{"compound": "La5Sb2As2Te", "space_group": "P6_3/mmc", "method": "DFT-r2SCAN", "shear modulus of elasticity [GPa]": 34, "Young's modulus of elasticity [GPa]": 86}
{"compound": "BiP6F3", "space_group": "P-1", "method": "r²SCAN+rVV10", "shear modulus of elasticity [GPa]": 21, "Young's modulus of elasticity [GPa]": 54}